DFT results

- EuIIn<sub>2</sub>O<sub>4</sub> (P4/mmm): DFT (PBEsol) (remark: another spin order may be lower) total spin moment 5.90 μB/formula unit
- FeK<sub>2</sub>Se<sub>2</sub> (Ibam): r2SCAN+rVV10 total spin moment 0.00 μB/formula unit
- MgSb<sub>4</sub>Zn (P4<sub>1</sub>): r2SCAN meta-GGA total spin moment 0.00 μB/formula unit
- SnU (Pm-3m): WC (remark: another spin order may be lower) total spin moment 3.10 μB/formula unit
- Ca2Zn5Si (Cmcm): r2SCAN meta-GGA total spin moment 0.00 μB/formula unit
- CaN<sub>2</sub>O<sub>2</sub>Sc<sub>3</sub> (Cmmm): r2SCAN meta-GGA total spin moment 0.00 μB/formula unit
- CrO<sub>5</sub>Ru (P-1): r2SCAN+rVV10 total spin moment 0.19 μB/formula unit
- CrLiO<sub>6</sub>Si<sub>2</sub> pyroxene (P2<sub>1</sub>/c): r2SCAN+U total spin moment 0.00 μB/formula unit